DFT results

Ga-doped Si (N_Ga = 1 × 10¹⁷ cm⁻³, strain ε = +0.3%) by effective-mass theory with HSE06 parameters and dopant level (remark: the next with an even envelope) → energy difference between the ground state and the next level 21.7 meV